Simulation summary

Formula	Space group	Method	Remark	Result
alpha-ditantalum carbide	P3̄m1, trigonal	PET-OMAD-S (machine-learned potential)	-	volume of the conventional unit cell 40.76 Å³; number of atoms in the cell 3
cadmium orthogermanate	C2/m, monoclinic	DFT (PBEsol)	-	volume of the conventional unit cell (14 atoms) 164.3 Å³
CsCl-type GdCd	Pm-3m	r2SCAN meta-GGA	-	volume of the conventional unit cell 53.06 Å³; number of atoms in the cell 2
Y6Bi17VO36	P1	r2SCAN meta-GGA	-	volume of the conventional unit cell 1022 Å³; number of formula units Z 1
boron nitride	P6̄m2, hexagonal	DFT-LDA	-	volume of the conventional unit cell (Z = 2) 34.00 Å³
PtS	P42/mmc	r2SCAN+D4	-	volume of the conventional unit cell 73.96 Å³; number of formula units Z 2
Mo₂InN	P6₃/mmc, hexagonal	r2SCAN meta-GGA	-	volume of the conventional unit cell 121.0 Å³; number of atoms in the cell 8
magnesium scandium sulfide	Fd3̄m, cubic	r2SCAN+rVV10	-	volume of the conventional unit cell 1201 Å³; number of atoms in the cell 56
TiPd₂Au₄	C2/m, monoclinic	r2SCAN meta-GGA	-	volume of the conventional unit cell (14 atoms) 229.5 Å³; volume per atom 16.39 Å³
WMo₃	Immm, orthorhombic	SevenNet-l3i5 (machine-learned potential)	-	volume of the conventional unit cell 128.1 Å³; number of formula units Z 2
Nb2S3Se	P-3m1	PBE+D3(BJ)	-	volume of the conventional unit cell 231.7 Å³; number of formula units Z 2; volume per atom 19.31 Å³
Rb2Li2SSe	P4mm	PET-MAD-S 1.6 (machine-learned potential)	-	volume of the conventional unit cell (6 atoms) 150.2 Å³
Th₂ReOs₃	R3̄m, rhombohedral	r2SCAN meta-GGA	-	volume of the conventional unit cell (hexagonal axes, 18 atoms) 346.3 Å³; volume per atom 19.24 Å³
Bi₃NiO₆	P2₁/c, monoclinic	r2SCAN+U+rVV10	-	volume of the conventional unit cell (20 atoms) 269.8 Å³; volume per atom 13.49 Å³
La₄Rh₃Ga	Pmm2, orthorhombic	r2SCAN meta-GGA	-	volume of the conventional unit cell 197.9 Å³; number of atoms in the cell 8
tetragonal CsAgCl₂	-	optPBE-vdW	-	volume of the conventional unit cell 258.8 Å³; number of atoms in the cell 8; volume per atom 32.35 Å³
AlB₄Sb₃As₂	R3m, rhombohedral	r2SCAN meta-GGA	-	volume of the conventional unit cell (hexagonal axes) 546.0 Å³; number of formula units Z 3
FeRh₂Ga₃	P4/mmm, tetragonal	PET-OMat-S (machine-learned potential)	-	volume of the conventional unit cell 79.88 Å³; number of atoms in the cell 6
Au3CuS2	I41/amd	PET-MAD-S 1.6 (machine-learned potential)	-	volume of the conventional unit cell (Z = 8) 968.1 Å³; volume per atom 20.17 Å³
BaAgSbSe₃	P2₁/m, monoclinic	r2SCAN+rVV10	-	volume of the conventional unit cell 331.6 Å³; number of atoms in the cell 12
HoPdBi	F-43m	DFT (PBEsol)	-	volume of the conventional unit cell 294.1 Å³; number of formula units Z 4
Ca₂MnS₃	P3̄m1, trigonal	MACE-MPA-0 (machine-learned potential)	not the ground state	volume of the conventional unit cell 128.6 Å³; number of atoms in the cell 6
SmCo₂Ni₂Sb	Cmmm, orthorhombic	r2SCAN meta-GGA	-	volume of the conventional unit cell (12 atoms) 191.5 Å³
Mo₂NbCN₂	Pm, monoclinic	DFT (PBEsol)	-	volume of the conventional unit cell 65.31 Å³; number of atoms in the cell 6; volume per atom 10.89 Å³
hexagonal tripotassium bismuthide	P6₃/mmc, hexagonal	DFT (PBEsol)	-	volume of the conventional unit cell (Z = 2) 352.7 Å³
L12 Pd₃Au	Pm3̄m, cubic	r2SCAN meta-GGA	-	volume of the conventional unit cell (Z = 1) 62.20 Å³; volume per atom 15.55 Å³
LuTeF	Cmcm, orthorhombic	rev-vdW-DF2	-	volume of the conventional unit cell (Z = 4) 279.9 Å³; volume per atom 23.32 Å³
Ti2NbMoS8	Pmm2	r2SCAN+rVV10	-	volume of the conventional unit cell (Z = 1) 229.3 Å³
FePtPdNi	Cmmm, orthorhombic	DFT (PBE)	-	volume of the conventional unit cell (16 atoms) 219.1 Å³
Hf₃Si₃N₈	P6̄, hexagonal	DFT (PBE)	-	volume of the conventional unit cell (Z = 1) 193.0 Å³
In₆NP₃Sb₂	P3m1, trigonal	DFT (PBE)	-	volume of the conventional unit cell 332.0 Å³; number of atoms in the cell 12
Ti₄Nb₄Zn	I4/mmm, tetragonal	r2SCAN meta-GGA	-	volume of the conventional unit cell (Z = 2) 305.1 Å³; volume per atom 16.95 Å³